Task: estimate the r2SCAN+rVV10 result for TiCoLa2S5 (Pnma, #62).
Answer: conventional cell volume 717.1 Å³ and number of formula units Z 4

Q: What does SevenNet-0 (machine-learned potential) give for Hf3S (P6_322, #182) (remark: doubtful: it relaxed to a cell whose proportions differ from the given one's by over 8%)?
A: The unit-cell volume is 164.8 Å³ and the number of formula units Z is 2.